DFT results

formula; space group; method; remark; result
CoPt3Al12; P4/mmm; MS1; -; "cell volume 232.0 Å³; number of atoms in the cell 16"
SnGe3; I-42d; r2SCAN meta-GGA; -; "cell volume 410.7 Å³; number of atoms in the cell 16"
Hf4Si3Ge; Pm; PET-OMat-S (machine-learned potential); -; "cell volume (8 atoms) 139.9 Å³; volume per atom 17.49 Å³"
Pt2PdNi4; R3m; DFT (PBEsol); -; "cell volume (hexagonal axes) 265.6 Å³; number of formula units Z 3"
Mn4Ni4Be2P; P4/nmm; r2SCAN+rVV10; -; "cell volume 246.0 Å³; number of atoms in the cell 22"
Mg4STe3; Pmn2_1; DFT (PBEsol); -; "cell volume 484.3 Å³; number of formula units Z 2"
PbCdSSe; P4/mmm; AM05; -; cell volume (Z = 1) 97.01 Å³
Zn5Sn3Se8; R-3m; PET-OMat-S (machine-learned potential); -; "cell volume (hexagonal axes) 1077 Å³; number of atoms in the cell 48"
In5GaSe6; Cm; PBE+D3(BJ); -; "cell volume 678.2 Å³; number of atoms in the cell 24"
Rb3LiNp2Se6; C2/m; r2SCAN+rVV10; -; "cell volume 725.8 Å³; number of formula units Z 2"
RuCo7; P-6m2; SevenNet-l3i5 (machine-learned potential); -; "cell volume 89.36 Å³; number of formula units Z 1; volume per atom 11.17 Å³"
FeGa; Pm-3m; HSE06 hybrid DFT; doubtful: the run may have ended in a false, metastable or unconverged electronic or spin state; "cell volume 27.67 Å³; number of atoms in the cell 2"